| Formula | Space group | System | Functional | Remark | Result | experimental value |
|---|---|---|---|---|---|---|
| antifluorite lithium oxide | - | (110) plane strained biaxially by -1.5% | HSE06+BSE | - | lowest direct exciton binding energy 0.981 eV; lowest bright exciton energy 6.292 eV; BSE refractive index at 589 nm 1.821 | unstrained Li2O (Fm-3m): refractive index 1.644 (at 589.3 nm, 293 K) |
| orthorhombic K3AgCl4 | Cmmm | - | G0W0+BSE | - | lowest direct exciton binding energy 1.518 eV; BSE refractive index at 589 nm 1.704 | - |
| monoclinic Na3GaP2O8 | C2/m | lattice parameters set to Na3InP2O8 values | HSE06+BSE | - | lowest direct exciton binding energy 1.010 eV; BSE refractive index at 589 nm 1.706 | - |
| monoclinic ordered Cs0.5Rb0.5IO3 | Pm | - | HSE06+BSE | - | lowest direct exciton binding energy 0.861 eV; lowest bright exciton energy 3.470 eV; energy at which optical absorption first reaches 10 per micrometre 3.434 eV; optical reflectance for 589 nm light 10.16 %; index of refraction n for 589 nm light 1.936 | - |
| calcium oxide | - | [110] axis strained by +2.4%, remaining dimensions unchanged | HSE06+BSE | - | lowest direct exciton binding energy 0.484 eV; lowest bright exciton energy 5.131 eV; BSE refractive index at 589 nm 2.019 | unstrained CaO (cubic, Fm-3m): refractive index 1.8396 (single crystal, at 589 nm, 298 K) |
| rhombohedral RbSr2TlI6 | R3 | - | HSE06+BSE | - | lowest direct exciton binding energy 0.806 eV; lowest bright exciton energy 3.939 eV; BSE refractive index at 589 nm 2.162 | - |
| hcp argon | P6_3/mmc | - | HSE06+BSE | - | lowest direct exciton binding energy 2.472 eV; lowest bright exciton energy 7.727 eV; BSE refractive index at 589 nm 1.397 | Ar (solid, Fm-3m): exciton binding energy 2.1 eV (single crystal, n=1 Frenkel exciton), refractive index 1.291 (at 589 nm, 20 K) |
| monoclinic strontium tellurite | P2_1/c | - | HSE06+BSE | - | lowest direct exciton binding energy 1.149 eV; lowest bright exciton energy 4.021 eV; BSE refractive index at 589 nm 1.993 | - |
| tetragonal CHN | I4mm | at a pressure of 0.5 GPa | HSE06+BSE | - | lowest direct exciton binding energy 4.438 eV; lowest bright exciton energy 5.163 eV; BSE refractive index at 589 nm 1.633 | - |
| Na2H2ClF3 | Pm | +1.5% biaxial strain in the (001) plane | HSE06+BSE | - | lowest direct exciton binding energy 1.562 eV; lowest bright exciton energy 4.683 eV; BSE refractive index at 589 nm 1.476 | - |
| ferroelectric LiNbO3 | R3c | -1% biaxial strain in the (0001) plane | HSE06+BSE | - | lowest direct exciton binding energy 0.691 eV; lowest bright exciton energy 4.599 eV; BSE refractive index at 589 nm 2.367 | unstrained LiNbO3 (R3c): refractive index 2.29 (at 600 nm) |
| SrZrF6 | Fm-3m | on the lattice of SrTiF6 | HSE06+BSE | - | lowest direct exciton binding energy 3.775 eV; lowest bright exciton energy 6.380 eV; BSE refractive index at 589 nm 1.463 | - |
| KAgLa2Cd2F12 | P-6 | - | HSE06+BSE | doubtful | lowest direct exciton binding energy 1.768 eV; BSE refractive index at 589 nm 1.614 | - |
| GeBr3 | R-3 | - | HSE06+BSE | - | lowest direct exciton binding energy 1.543 eV; lowest bright exciton energy 2.584 eV | - |